DFT-r2SCAN run on La3Pt4Al7 [C2/m] finished: calculated SOC-corrected band gap = 0.00 eV
PBEsol+DMFT at 600 K with a fixed double counting run on NiPd2Zn [I4/mmm], double counting: fixed, kelvin: 600 finished: relative DMFT spectral weight of the magnetic ions at the poorer gap edge (taken as 0 for no gap or a gap set by a wide band) = 0.00 %
DFT-r2SCAN run on Ca3Ga2GeSi [Imm2] finished: Ca 3d partial density of states at the Fermi level per eV per Ca atom = 0.27, Ga 4s partial density of states at the Fermi level per eV per Ga atom = 0.039, Ga 4p partial density of states at the Fermi level per eV per Ga atom = 0.20, Ge 4s partial density of states at the Fermi level per eV per Ge atom = 0.002, Ge 4p partial density of states at the Fermi level per eV per Ge atom = 0.14, Si 3p partial density of states at the Fermi level per eV per Si atom = 0.15
DFT-r2SCAN run on LaSc3As2P2 [Cmm2], (2,2) superlattice finished: volume per atom = 22 Å³ per atom
r2SCAN+rVV10 run on 1L WS2 supported on Al(110) finished: energy per unit area to separate the interface into unrelaxed slabs = 0.550 J m-2, out-of-plane spacing between the 2D layer and the electrode = 2.55 Å, contact work function = 3.99 eV
DFT-r2SCAN run on Sc3Co [Pnma] finished: resistivity × MFP, worst axis = 41.4 ×10⁻¹⁶ Ω m²
DFT-r2SCAN run on paramelaconite (Cu4O3) finished: directionally averaged linear thermal expansion coefficient αL at 1000 K = 6.7 ppm/°C, directionally averaged linear thermal expansion coefficient αL at 1300 K = 6.8 ppm/°C
DFT-r2SCAN run on La2Ni3Ga2 [Cmcm] finished: La 5d partial density of states at the Fermi level per eV per La atom = 0.71, La 4f partial density of states at the Fermi level per eV per La atom = 0.071, Ni 3d partial density of states at the Fermi level per eV per Ni atom = 0.52, Ga 4s partial density of states at the Fermi level per eV per Ga atom = 0.043, Ga 4p partial density of states at the Fermi level per eV per Ga atom = 0.37
DFT-r2SCAN run on MgMnW3N5 [P3m1] finished: maximum atomic magnetic moment μ_max = 3.86 μB, μ_0M_s = 0.00 T, magnitude of the spin polarization at the Fermi level = 0.00 %, magnetic energy difference ΔE = E_other − EFM (lowest-energy other order) = -197 meV per magnetic atom
r2SCAN+U run on K3TlCu2F9 [C2] finished: closest Cu–F contact distance = 1.89 Å, closest Tl–F contact distance = 2.26 Å, closest K–F contact distance = 2.68 Å
r2SCAN with the gap of HSE06, with independent particles run on Fe2SnS4 [P-42m] finished: thin-film extinction coefficient (k) at λ = 193 nm = 0.93, n_film(193 nm) = 2.09
DFT-r2SCAN run on NiCo2SiGe [P-6m2] finished: calculated band gap = 0.0 eV